1. GaAlBi (space group P21/m): DFT (r2SCAN) energy above the convex hull 155 meV per atom, atomization energy per atom 2.77 eV/atom, N(E_F) 0.35 per eV per atom, band value of the electronic specific heat coefficient 2.49 mJ/(mol K²), calculated density 7.24 g cm⁻³, formation enthalpy with spin-orbit coupling 0.152 eV/atom
2. Li5IrZn2 (space group Pbam): PBEsol+DMFT at 600 K with a fixed double counting relative DMFT spectral weight of the magnetic ions at the poorer gap edge (taken as 0 for no gap or a gap set by a wide band) 0.00 %, electronic heat capacity coefficient by DMFT 6.16 mJ/(mol K²)
3. DyPt₄In (space group #216): DFT (r2SCAN) (remark: 4f levels left out) energy above the convex hull 65 meV per atom, N(E_F) 0.58 per eV per atom, band value of the electronic specific heat coefficient 8.16 mJ/(mol K²), calculated density 16.14 g cm⁻³, formation enthalpy with spin-orbit coupling -0.857 eV/atom
4. Ra₄UN₄ (space group #12): r2SCAN+rVV10 energy above the convex hull 0.0 meV per atom, atomization energy per atom 4.45 eV/atom, N(E_F) 0.30 per eV per atom, band value of the electronic specific heat coefficient 6.30 mJ/(mol K²), calculated density 7.93 g cm⁻³, formation enthalpy with spin-orbit coupling -0.929 eV/atom